DFT results

At the r2SCAN level, BeSe5Zn4 [R3m] shows a lowest q = 0 optical phonon frequency ν_opt (minus sign if imaginary) of 40.52 cm^-1, a directionally averaged lattice thermal conductivity κL at 300 K of 14.09 W/m·K, a lattice thermal conductivity perpendicular to the c axis at 300 K of 15.10 W/m·K and an average lattice thermal conductivity of the isotopically pure crystal at 300 K of 14.81 W/m·K.
According to MACE-MPA-0 (machine-learned potential), Al5PBi2Sb2 [R3m] has a lowest q = 0 optical phonon frequency ν_opt (minus sign if imaginary) of 29.69 cm^-1.